{"compound": "CaSrS2O8", "space_group": "P-3m1", "method": "HSE", "unit cell volume (12 atoms) [Å³]": 179.7, "volume per atom [Å³]": 14.98}
{"compound": "SiO2", "space_group": "P6222", "method": "GGA-PBE", "unit cell volume (Z = 3) [Å³]": 126.1, "volume per atom [Å³]": 14.01}
{"compound": "SnAgNi2", "space_group": "Fm-3m", "method": "GGA-PBE", "unit cell volume [Å³]": 236.6, "number of atoms in the cell": 16, "volume per atom [Å³]": 14.79}
{"compound": "CuAu-ordered AlGaN2", "method": "r2SCAN-L", "unit cell volume [Å³]": 43.70, "number of formula units Z": 1, "volume per atom [Å³]": 10.93}
{"compound": "CdSnGe2P4", "space_group": "Cm", "method": "PET-OMat-S (machine-learned potential)", "unit cell volume [Å³]": 374.4, "number of atoms in the cell": 16}
{"compound": "NiLiSbO4", "space_group": "P4122", "method": "r2SCAN+rVV10", "unit cell volume (28 atoms) [Å³]": 308.0}
{"compound": "Au6As2O6SeS", "space_group": "R3", "method": "r²SCAN", "unit cell volume (hexagonal axes) [Å³]": 910.5, "number of formula units Z": 3, "volume per atom [Å³]": 18.97}
{"compound": "AuBiBaO2", "space_group": "Cmcm", "method": "r²SCAN", "unit cell volume (20 atoms) [Å³]": 455.4}
{"compound": "Gd4Si3O12", "space_group": "I-43d", "method": "HSE", "unit cell volume [Å³]": 1034, "number of atoms in the cell": 76}
{"compound": "W3MoPb6O18", "space_group": "R3", "method": "MACE-MPA-0 (machine-learned potential)", "unit cell volume (hexagonal axes) [Å³]": 1482, "number of atoms in the cell": 84}
{"compound": "GeBi4STe6", "space_group": "P-3m1", "method": "rVV10", "unit cell volume [Å³]": 400.3, "number of atoms in the cell": 12}
{"compound": "In8NP7", "space_group": "P-4m2", "method": "r2SCAN+D4", "unit cell volume (Z = 1) [Å³]": 384.1}
{"compound": "NaAuF4", "space_group": "I41/a", "method": "r²SCAN", "unit cell volume [Å³]": 340.3, "number of atoms in the cell": 24}
{"compound": "YFe2Si2", "space_group": "I4/mmm", "method": "SevenNet-l3i5 (machine-learned potential)", "unit cell volume [Å³]": 150.0, "number of formula units Z": 2}
{"compound": "Ni7Co2Mn3", "space_group": "Pmmm", "method": "MEAM (force field)", "unit cell volume (12 atoms) [Å³]": 135.3}
{"compound": "BaFeF4", "space_group": "Cmc21", "method": "GGA-PBEsol", "unit cell volume (Z = 4) [Å³]": 359.3, "volume per atom [Å³]": 14.97}